Computed values

HSE06 gives Ti₄CrN₅ (110) in No. 139 (film 8.4 angstroms in thickness) (remark: not the ground state) an electron work function of 2.79 eV.
r2SCAN predicts that CaIrPtSi₂ (100) in No. 129 (film 6.1 angstroms in thickness) has an electron work function of 4.11 eV.